First-principles data

Formula; Symmetry; Functional; Result
GaIn₃La₂; Pmm2; r2SCAN; "formation energy relative to the convex hull 39 meV per atom; atomisation energy per atom 3.65 eV/atom; density of states at the Fermi energy 0.47 per eV per atom; Sommerfeld parameter γ from the bare DOS at EF 6.66 mJ/(mol K²); ρ 6.77 g cm⁻³"
Bi₃Sb₂Sc₆Te; C2/m; r²SCAN+rVV10; "formation energy relative to the convex hull 12 meV per atom; atomisation energy per atom 4.46 eV/atom; density of states at the Fermi energy 0.25 per eV per atom; Sommerfeld parameter γ from the bare DOS at EF 7.1 mJ/(mol K²); ρ 6.76 g cm⁻³; spin-orbit-corrected formation energy per atom -1.029 eV/atom"